- MgCd2ZnTe2S2 (P1): DFT-PBEsol cell volume 216.6 Å³, number of formula units Z 1
- Cu3Au3TiZr2Hf3 (Cmm2): DFT-HSE06 conventional cell volume 431.3 Å³, number of atoms in the cell 24
- AlBN2 (R3m): PET-OMAD-S (machine-learned potential) unit cell volume (hexagonal axes, 12 atoms) 98.44 Å³
- Mn2B (I4/mcm): AM05 unit cell volume 101.5 Å³, number of formula units Z 4
- Ca3GeO5 (P4/nmm): DFT-r2SCAN volume of the unit cell (Z = 2) 259.6 Å³
- GaAs (P6_3/mmc): DFT-r2SCAN volume of the unit cell 76.43 Å³, number of atoms in the cell 4
- Al3InAs3P (Amm2): DFT-PBEsol unit-cell volume 375.4 Å³, number of formula units Z 2
- Al3Pd3Sc2 (P-4m2): MACE-MPA-0 (machine-learned potential) cell volume 132.8 Å³, number of atoms in the cell 8
- SrPbHf2O6 (P4/mmm): MS2 cell volume (10 atoms) 138.4 Å³
- Sn2Zn2GeO8 (C2/m): DFT-PBEsol conventional cell volume (Z = 2) 324.2 Å³
- FeCo2 (I4/mcm): MACE-MPA-0 (machine-learned potential) unit cell volume 141.4 Å³, number of atoms in the cell 12
- Zn2SSe (P3m1): PET-OMat-S (machine-learned potential) unit-cell volume 87.60 Å³, number of formula units Z 1